DFT results

At the PET-OMat-S (machine-learned potential) level, HfZrV2N4 (Cmmm) (remark: not the ground state) shows a bulk modulus B$_0$ of 240 GPa.
According to isotropic Eliashberg theory in PBEsol, La$_4$Yb (R$\bar{3}$m, no. 166) has a superconducting critical temperature T$_c$ from the isotropic Eliashberg equations of 10.3 K.
At the DFT-r2SCAN level, ZrVP (Pnma, no. 62) shows a density of 6.27 g/cm3, an energy above the convex hull of competing phases of -120 meV/atom, a cohesive energy per atom of 5.80 eV/atom and a density of states at the Fermi energy of 0.44 per eV per atom.
At the DFT-PBE level, ZrSiC$_2$ (Cm, no. 8) (at 1.5 GPa) shows a calculated band gap E$_g$ of 0.31 eV.
According to DFT-r2SCAN, PrScO3 (Pnma) has a density of 5.91 g/cm3 and an energy above the convex hull of competing phases of -60 meV/atom. In the lab, it shows a density of 5.965 g/cm³ (perovskite, from unit-cell volume).
According to DFT (r²SCAN), MnCrRh$_2$O$_6$ (P1, no. 1) (start: r²SCAN) has an energy gap E$_g$ of the r²SCAN calculation used as input to G₀W₀ of 0.29 eV.
According to DFT-PBE, InAlO3 (P63/mmc) has a net magnetization of 0.00 Bohr magnetons per atom.
According to r²SCAN+D4, Hf$_2$GeN$_2$I$_4$ (Amm2, no. 38) has a net magnetization of 0.00 Bohr magnetons per atom.
According to HSE06@PBE, a 2D sheet of gallium telluride (GaTe) (two layers, parallel, Te over Ga) has a calculated minimum direct band gap of 1.885 eV.
According to DFT-r2SCAN, Bi$_2$Mn$_2$S$_5$ (R$\bar{3}$m, no. 166) has a density of 5.08 g/cm3 and a cohesive energy per atom of 3.55 eV/atom.
According to DFT-r2SCAN, CsAu$_4$ (Cmcm, no. 63) has a net magnetization of 0.00 Bohr magnetons per atom.
According to DFT-r2SCAN, KAuS$_2$ (Pmmm, no. 47) (no spin) has a bulk modulus B$_0$ of 30 GPa.